Simulation summary

CsRbV2F8 (P4/nmm) by PBE+U -> max. atomic spin moment m_s 1.890 μ_B
Cu2 Mn1 S2 Se2 Ti1 (Fmm2) by DFT-HSE06 (remark: not the ground state) -> max. atomic spin moment m_s 4.468 μ_B
Ba2ZrMoO6 (I4/mmm) by DFT-HSE06 -> max. atomic spin moment m_s 1.609 μ_B
Cl1 Co1 F1, two-dimensional (2D) nanosheet by TASK -> max. atomic spin moment m_s 2.666 μ_B
O3 Pb1 V1 (P2_1/m), FM by DFT-HSE06 -> max. atomic spin moment m_s 1.028 μ_B
Ba1 Ca1 In1 O6 Ru1 (F-43m), in the BaCaRuAlO6 lattice by MVS -> max. atomic spin moment m_s 2.068 μ_B
Cr3NbHf2N6 (P3m1) by DFT-HSE06 -> max. atomic spin moment m_s 2.693 μ_B
Co2 La2 Li1 Mg1 Si4 (C222) by HSEsol -> max. atomic spin moment m_s 1.850 μ_B